formula	symmetry	case	functional	remark	result
Ba₂AsSe₃Br	Pnma, no. 62	selenium-on-bromine antisite defect (Se_{Br})	r2SCAN+rVV10 with HSE06 band edges	further charges may be stable	emission FWHM at 300 K for electron capture in charge state 0 0.35 eV
CaAgSbTe3	P21/m	Co on Sb's site	r2SCAN+rVV10 with HSE06 band edges	further charges may be stable	PL band width W(300 K) for hole capture by the -2 state 0.27 eV
HfZr₃O₈	P1, no. 1	substitutional chlorine on the oxygen site (Cl_{O}), site 1a at 0.34 0.36 0.4	r2SCAN with HSE06 band edges	-	PL band width W(300 K) for hole capture by the 0 state 0.55 eV
MgF₂	Pbcn, no. 60	hydrogen interstitial (Hᵢ)	r2SCAN with HSE06 band edges	-	PL band width W(300 K) for hole capture by the -1 state 1.07 eV